Compound  Space group  Theory  Result
trigonal Fe3AlNi2 intermetallic  P3m1  DFT-r2SCAN  cell volume V 71.32 Å³; number of atoms in the cell 6
orthorhombic AlOF (aluminum oxyfluoride)  Pnma  DFT-HSE06  cell volume V (Z = 4) 122.9 Å³
tetragonal LiTiPt6 intermetallic  P4/mmm  DFT-PBEsol  cell volume V 114.8 Å³; number of atoms in the cell 8
TiSi5C6  P3m1  PET-OMAD-S (machine-learned potential)  cell volume V (Z = 1) 129.3 Å³
monoclinic LuSi (lutetium monosilicide)  P21/m  r2SCAN+SOC  cell volume V (4 atoms) 79.04 Å³
L12 NbCo3  Pm-3m  DFT-r2SCAN  cell volume V 46.73 Å³; number of formula units Z 1
monoclinic Co4Rh3Ir2 intermetallic  C2/m  DFT-r2SCAN  cell volume V (18 atoms) 230.4 Å³
cryolite-type potassium hexafluoroyttrate  P21/c  B3LYP  cell volume V 386.4 Å³; number of atoms in the cell 20